{"formula": "Lu0.25Zr0.75Ge2", "sg": "Cmcm", "case": "randomly mixed alloy", "xc": "r2SCAN", "cell volume per atom [Å3/atom]": 18.6}
{"formula": "Rb2K2ZnP2", "sg": "R-3m", "case": "+3.6% uniaxial strain along [1-100], other dimensions held", "xc": "PBEsol", "computed band gap [eV]": 0.79}
{"formula": "SnGe3RuP4", "sg": "P1", "xc": "HSE06", "E_form [eV per atom]": -0.25}
{"formula": "chalcopyrite ZnSiAs2", "case": "neutral V_{As}, arsenic chemical potential at its upper limit", "xc": "r2SCAN", "unrelaxed defect formation energy [eV]": 3.58, "change in net magnetisation [μ_B]": 1}